First-principles data

GaIn2AlN4 (P4/mmm) / HSE06 (remark: doubtful) / computed bandgap energy: 0.26 eV
Au3In (Pm-3m) / r²SCAN / computed bandgap energy: 0.00 eV
Mg2NiSe4 (Imma) / SCAN / computed bandgap energy: 0.00 eV
Sc3InGa2N6 (Pmmm) / N12 / computed bandgap energy: 0.28 eV
ordered SnPtSTe2.5Se0.5 (Cm) / HSE06 / computed bandgap energy: 0.00 eV
Fe3Ni2 (I4/mmm) / HSE06 / computed bandgap energy: 0.00 eV
LaAu2AlSn (P4/nmm) / HSE06 / computed bandgap energy: 0.00 eV
ordered Si0.5Ge0.5O2 (I-4), 1/1 SL / QSGW / computed bandgap energy: 9.77 eV
Hf2TiN2 (C2/m) / HSE06 / computed bandgap energy: 0.00 eV
La3Cu2Zn4 (C2/m), applied [100]–[010] shear of +2.4% / GGA-PBEsol / computed bandgap energy: 0.00 eV
CuZn6Ga2 (Immm) / r²SCAN / computed bandgap energy: 0.00 eV
RuBi2 (C2/m) / AM05 / computed bandgap energy: 0.00 eV
NpP2BrO8 (P-1) / HSE06 / computed bandgap energy: 1.76 eV
ZrCo2As2 (I4/mmm) / HSE06 / computed bandgap energy: 0.00 eV
ordered Ba0.5Sr0.5NiO3 (P-6m2) / HSE06 / computed bandgap energy: 3.10 eV
La3In2Ga3O12 (Ia-3d) / r²SCANh / computed bandgap energy: 4.38 eV